Ga<sub>2</sub>Pd<sub>2</sub>ScY in P-3m1, trigonal | r²SCAN | electrons per atom (filled shells, Ga 4s) 1.2 | band centre from the Fermi level (filled shells, Ga 4s) -6.54 eV | electrons per atom (filled shells, Ga 4p) 2.4 | band centre from the Fermi level (filled shells, Ga 4p) -2.38 eV
TlHCl2 in R-3m | BEEF-vdW | energy of formation -0.83 eV/atom